Formula	Space group	Theory	Result
BaCo2B2	I4/mmm	DFT (r2SCAN)	conventional cell volume 149.2 Å³; number of formula units Z 2; volume per atom 14.92 Å³
TlZnInI2Br4	C2	rev-vdW-DF2	conventional cell volume (18 atoms) 635.5 Å³
Sr3PaO6	R-3	DFT (r2SCAN)	conventional cell volume (hexagonal axes, Z = 6) 1076 Å³; volume per atom 17.93 Å³
Rb2AlF6	P-3m1	WC	conventional cell volume (Z = 1) 136.3 Å³
ZrVCu2Ge4	P4mm	DFT (PBEsol)	conventional cell volume (8 atoms) 119.2 Å³; volume per atom 14.90 Å³
Cu2InAl3	P-4m2	DFT (r2SCAN)	conventional cell volume 101.6 Å³; number of formula units Z 1
CrNiP	P-62m	SevenNet-l3i5 (machine-learned potential)	conventional cell volume (Z = 3) 102.9 Å³
Sc2Te	I4/mmm	r²SCAN+SOC	conventional cell volume 271.7 Å³; number of formula units Z 4; volume per atom 22.64 Å³